Computed values

Sc3SiS2 in Immm by r2SCAN meta-GGA → ρ 3.36 g/cm³, energy above the convex hull of competing phases 10 meV per atom, energy of cohesion 5.48 eV/atom, DOS(E_F) 0.29 per eV per atom
monoclinic Zr2NiGe in P21/m by r2SCAN meta-GGA → theoretical E_gap 0.0 eV
AlTi4N3(0001)/InAs(111)A interface by r2SCAN+rVV10 (remark: this method failed a lab check: work of separation) → work of interfacial separation 3.25 J/m2
Sc2Zr4Sn3N3 in C2/c by r2SCAN meta-GGA → density of electronic states at ε_F 0.41 per eV per atom
monoclinic AgZnInSe3 in Cm, F_{Se}, Wyckoff 2a (0.5, 0, 0.27), at the chemical potential limit that most favors the defect by r2SCAN+rVV10 with HSE06 band edges (remark: further charges may be stable) → midgap formation energy 1.19 eV
1T-SnSe2 in P-3m1, Ni on Sn's site by r2SCAN+rVV10 with HSE06 band edges → charge-state transition level (2+/+) referenced to the VBM 0.16 eV, charge-state transition level (2+/+) under the CBM 1.14 eV, charge-state transition level (+/0) referenced to the VBM 0.21 eV, charge-state transition level (+/0) under the CBM 1.09 eV, charge-state transition level (0/-) referenced to the VBM 1.16 eV, charge-state transition level (0/-) under the CBM 0.14 eV
orthorhombic NdRhSi2 in Cmcm by r2SCAN meta-GGA → resistivity ρ at 300 K 32 μΩ-cm
triclinic C12H10Ho2O16 in P-1 by r2SCAN+rVV10 → K/G 2.11, longitudinal wave speed c_L 5.08 km/s, transverse acoustic velocity 2.74 km/s, mean sound speed 3.05 km/s, Debye temperature 426 K, minimum lattice thermal conductivity κ_min 1.3 W m⁻¹ K⁻¹
FeZrF6 in P-1 by r2SCAN+U → theoretical E_gap 3.2 eV
trigonal CaZn2P2 in P-3m1 by HSE06 hybrid DFT → theoretical E_gap 1.5 eV
cubic ordered InSnSb0.25As0.75 in P-43m by r2SCAN meta-GGA → theoretical E_gap 0.0 eV
tetragonal MnRhTaO6 in P42nm by r2SCAN+U → elastic modulus c11 306 GPa, elastic modulus c12 237 GPa, elastic modulus c13 177 GPa, elastic modulus c33 424 GPa, elastic modulus c44 109 GPa, elastic modulus c66 243 GPa